Simulation summary

γ-InSe (R3m) by PET-MAD-S 1.6+D3(BJ) (machine-learned potential) => unit cell volume (hexagonal axes) 350.8 Å³, number of atoms in the cell 12
Y3Ni3Ga8 (Cm) by GGA-PBEsol => volume of the unit cell (Z = 2) 471.0 Å³